Calculations on SnGe₃SSe₃ (space group Pmm2) with DFT-PBEsol yield a volume of the conventional unit cell of 178.6 Å³ and a number of formula units Z of 1.
Calculations on InGa5N6 (space group R3) with SevenNet-0 (machine-learned potential) yield a volume of the conventional unit cell (hexagonal axes) of 445.7 Å³ and a number of formula units Z of 3.
Calculations on LaCoZn₃ (space group Pm3̄m) with SevenNet-l3i5 (machine-learned potential) yield a volume of the conventional unit cell (Z = 1) of 96.36 Å³ and a volume per atom of 19.27 Å³.
With r²SCAN+D3(BJ), we obtain for ordered CdNSe₁.₅S₁.₅ (space group P1) a volume of the conventional unit cell of 196.0 Å³, a number of atoms in the cell of 10 and a volume per atom of 19.60 Å³.
Calculations on GdAl2 (space group Fd-3m) with DFT-r2SCAN yield a volume of the conventional unit cell of 489.8 Å³, a number of formula units Z of 8 and a volume per atom of 20.41 Å³.
With DFT-r2SCAN, we obtain for ternary skutterudite Ge3Ir2S3 (space group R-3) a volume of the conventional unit cell (hexagonal axes, Z = 12) of 1739 Å³ and a volume per atom of 18.11 Å³.
Calculations on full-Heusler Co₂TiGe with DFT-r2SCAN yield a volume of the conventional unit cell of 195.5 Å³ and a number of formula units Z of 4.
Calculations on HgZrHSCl (space group P3m1) with r²SCAN+rVV10 yield a volume of the conventional unit cell of 99.40 Å³ and a number of atoms in the cell of 5.